Simulation summary

Crystal & Space group & Theory & Result \\
\hline
RhPt$_{3}$B$_{4}$ & C222 & AM05 & DOS within ~0.4 eV of E$_{F}$ 0.260 states/eV per atom \\
Zr$_{2}$Fe$_{3}$Ir & R-3m & r²SCAN & smallest iron–iron separation d$_{min}$ 2.51 Å; nearest-neighbour Fe–Ir distance 2.58 Å; nearest-neighbour Zr–Ir distance 2.95 Å \\